Calculated properties

With DFT-r2SCAN, we obtain for intermetallic TiAl28 in I-43m, no. 217 a reflectance (450 nm) of 88 %, a reflectance (550 nm) of 87 %, a reflectance (633 nm) of 87 % and a reflectance (650 nm) of 87 %.
With DFT-r2SCAN, we obtain for the potassium palladium neptunium sulfide K2Pd2NpS4 in C2/m, no. 12 a volume of 23.5 Å³ per atom.
With DFT-r2SCAN, we obtain for SrFePu2N4 in Cmcm a sizes of spin moments (with spin-orbit coupling, Fe) of 2.91 μB and a sizes of spin moments (with spin-orbit coupling, Pu) of 3.44 μB.
With DFT-r2SCAN, we obtain for HfTiSnC in P-6m2 a mean interband ε2 from 800 to 2500 nm of 24.